{"formula": "Zr5NbCN5", "sg": "P4/mmm", "case": "Ta substituting for Nb, 1 in 4", "xc": "r2SCAN+SOC", "electronic DOS in a window of about ±0.4 eV centered on the Fermi energy [states/eV per atom]": 0.278}
{"formula": "Ru2GaB", "sg": "C2/c", "case": "Cu incorporated on the Ru sublattice, 1 in every 12 substituted", "xc": "r2SCAN+SOC", "electronic DOS in a window of about ±0.4 eV centered on the Fermi energy [states/eV per atom]": 0.403}
{"formula": "BaPd6Si4", "sg": "P-6m2", "case": "neutral Pd vacancy defect (11-fold site), 33 atoms per supercell", "xc": "MS1", "electronic DOS in a window of about ±0.4 eV centered on the Fermi energy [states/eV per atom]": 0.399}
{"formula": "CoAl2SO8", "sg": "Cmmm", "case": "+1.6% biaxial strain in the (001) plane", "xc": "DFT (LDA)", "electronic DOS in a window of about ±0.4 eV centered on the Fermi energy [states/eV per atom]": 0.292, "spin polarization near the Fermi level [%]": -47.11, "largest on-site spin moment [μB]": 0.634}
{"formula": "Ni2Cu3Al3", "sg": "P-62m", "xc": "AM05", "electronic DOS in a window of about ±0.4 eV centered on the Fermi energy [states/eV per atom]": 0.299}
{"formula": "SrCu2SnSb2", "sg": "P-3m1", "xc": "DFT-HSE06", "electronic DOS in a window of about ±0.4 eV centered on the Fermi energy [states/eV per atom]": 0.090}
{"formula": "MgScAg4", "sg": "F-43m", "xc": "DFT-r2SCAN", "electronic DOS in a window of about ±0.4 eV centered on the Fermi energy [states/eV per atom]": 0.498, "largest normal-mode wavenumber at the simulation cell's Brillouin-zone center [cm-1]": 258.6}
{"formula": "Ni2Al3", "sg": "I4/mmm", "xc": "DFT-r2SCAN", "electronic DOS in a window of about ±0.4 eV centered on the Fermi energy [states/eV per atom]": 0.257}